Computed values

Formula	Space group	Method	Shear modulus [GPa]	Young's modulus (Y) [GPa]
Pb$_{2}$Bi$_{2}$Se$_{5}$	No. 164	r²SCAN+rVV10	23	58